First-principles data

With r²SCAN, we obtain for Y6RuSn2 in No. 189 a spontaneous magnetization of 0.048 T and a spin polarization at the Fermi level of 0.0 %.
Calculations on FrFeBr4 in No. 14 with r2SCAN+U+rVV10 yield an EFG Vzz (Fr) of 2.76 ×10²¹ V/m², an asymmetry parameter η of the Fr EFG tensor of 0.94, an EFG Vzz (Fe) of -1.45 ×10²¹ V/m² and an asymmetry parameter η of the Fe EFG tensor of 0.60.